Calculated properties

formula & space group & system & functional & remark & result \\
\hline
MgPdPt4As & P4/mmm & - & r²SCAN & - & quadrupole coupling size (As) 27.4 MHz; highest NQR line (As) 13.7 MHz \\
HfPdAu2 & Pmmn & - & r²SCAN & - & elastic constant (C11) 280 GPa; elastic constant (C12) 140 GPa; elastic constant (C13) 116 GPa; elastic constant (C22) 207 GPa; elastic constant (C23) 151 GPa; elastic constant (C33) 283 GPa \\
GaZnSrBa & R3m, #160 & - & r²SCAN & - & formation energy -0.34 eV per atom \\
RuCdTl2O6 & R3, #146 & - & r²SCAN & - & magnetisation 0.19 T; spin polarisation at Fermi level -70 % \\
Mg30CoAlO32 & P4/mmm & - & r2SCAN+U & - & mean Bader charge (Mg) 1.74 e; mean Bader charge (Co) 0.68 e; mean Bader charge (Al) 2.57 e; mean Bader charge (O) -1.74 e \\
BaGeAs2O8 & C2/m, #12 & -3% biaxial (001) strain at constant perpendicular cell length & r²SCAN & without LO-TO splitting & highest zone-center phonon 960 cm⁻¹ \\
Sn2BeMgP4 & I-4, #82 & - & r²SCAN & without LO-TO splitting & highest zone-center phonon 520 cm⁻¹ \\
Sn3PtCa2 & Fmmm, #69 & - & r²SCAN & - & reflectance (450 nm) 43 %; reflectance (550 nm) 51 %; reflectance (633 nm) 52 %; reflectance (650 nm) 52 % \\